DFT results

Compound & Symmetry & Case & Functional & Result \\
\hline
half-Heusler ScPtSb & F-43m & - & DFT (PBEsol) & lowest optical phonon at the zone centre (negative if imaginary) 159.0 cm⁻¹; mean lattice thermal conductivity at 300 K 13.36 W/(m K); mean lattice thermal conductivity at 300 K with a single isotope of each element 13.45 W/(m K) \\
ordered InAs₀.₂₅Sb₀.₇₅ & Amm2 & - & PET-OMAD-S (machine-learned potential) & lowest optical phonon at the zone centre (negative if imaginary) 34.97 cm⁻¹ \\
cubic boron arsenide & - & +3.6% uniaxial deformation along [111], cell otherwise fixed & PET-MAD-S 1.6 (machine-learned potential) & lowest optical phonon at the zone centre (negative if imaginary) 629.6 cm⁻¹ \\
GaAl₂P₂As & I-4m2 & - & DFT (PBE) & lowest optical phonon at the zone centre (negative if imaginary) 94.54 cm⁻¹ \\
hexagonal InGaO₃ & - & +1.6% strain applied along the [0001] axis & PBE+D3(BJ) & lowest optical phonon at the zone centre (negative if imaginary) 79.35 cm⁻¹ \\
thallium metal & P6₃/mmc & - & DFT (PBEsol) & lowest optical phonon at the zone centre (negative if imaginary) 33.75 cm⁻¹ \\
ordered Sc₀.₅In₀.₅N & R3m & at a pressure of 5 GPa & DFT (PBEsol) & lowest optical phonon at the zone centre (negative if imaginary) 101.4 cm⁻¹; mean lattice thermal conductivity at 300 K 60.79 W/(m K); lattice thermal conductivity across the c axis at 300 K 72.69 W/(m K); lattice thermal conductivity along the c axis at 300 K 37.00 W/(m K); mean lattice thermal conductivity at 300 K with a single isotope of each element 61.08 W/(m K) \\
vacancy-ordered double perovskite rubidium hexachlorostannate & Fm-3m & at a pressure of 1 GPa & DFT (PBEsol) & lowest optical phonon at the zone centre (negative if imaginary) 32.94 cm⁻¹ \\
ordered Ta₀.₅Nb₀.₅C & P-3m1 & - & MACE-MPA-0 (machine-learned potential) & lowest optical phonon at the zone centre (negative if imaginary) 79.70 cm⁻¹ \\
IrAgCu₂ & P4/mmm & - & DFT (PBEsol) & lowest optical phonon at the zone centre (negative if imaginary) 25.03 cm⁻¹ \\
hcp hafnium & - & [0001]–[11-20] shear strain: +1.5% & PET-OMAD-S (machine-learned potential) & lowest optical phonon at the zone centre (negative if imaginary) 75.82 cm⁻¹ \\
B₂AsSb & P-4m2 & at a pressure of 8 GPa & DFT (PBEsol) & lowest optical phonon at the zone centre (negative if imaginary) 151.3 cm⁻¹; mean lattice thermal conductivity at 300 K 329.7 W/(m K); lattice thermal conductivity across the c axis at 300 K 377.2 W/(m K); lattice thermal conductivity along the c axis at 300 K 234.6 W/(m K); mean lattice thermal conductivity at 300 K with a single isotope of each element 410.5 W/(m K) \\